Computed values

crystal & space group & theory & result \\
\hline
AsTeS$_{2}$ & P1 & r2SCAN+D3(BJ) & unit cell volume (Z = 2) 234.9 Å³ \\
VCo3Al2 & P4/mmm & DFT (r2SCAN) & unit cell volume 69.73 Å³; number of atoms in the cell 6 \\
full-Heusler HfFe$_{2}$Si & - & DFT (r2SCAN) & unit cell volume 200.6 Å³; number of atoms in the cell 16 \\
HfZrAsP & P-6m2 & DFT (r2SCAN) & unit cell volume 152.7 Å³; number of atoms in the cell 8 \\
GaB$_{5}$N$_{3}$P$_{3}$ & Amm2 & r2SCAN+D3(BJ) & unit cell volume (Z = 2) 355.0 Å³; volume per atom 14.79 Å³ \\
LaZn & Pm$\bar{3}$m & DFT (PBEsol) & unit cell volume 50.36 Å³; number of atoms in the cell 2 \\
Sn$_{2}$HfS$_{3}$Se$_{3}$ & R3 & PET-MAD-S 1.6+D3(BJ) (machine-learned potential) & unit cell volume (hexagonal axes, Z = 3) 657.2 Å³ \\
NiFe$_{3}$C & Pm$\bar{3}$m & DFT (LDA) & unit cell volume 49.27 Å³; number of atoms in the cell 5 \\
Fe2AlSi & P4/mmm & hybrid DFT (HSE06) & unit cell volume 42.44 Å³; number of atoms in the cell 4 \\
ZrSe2 & P-3m1 & r2SCAN+rVV10 & unit cell volume (3 atoms) 77.06 Å³ \\
IrCoGe4 & P4/mmm & DFT (r2SCAN) & unit cell volume (Z = 1) 95.60 Å³ \\
Zr3TeS5 & P31m & r2SCAN+D3(BJ) & unit cell volume 222.1 Å³; number of atoms in the cell 9 \\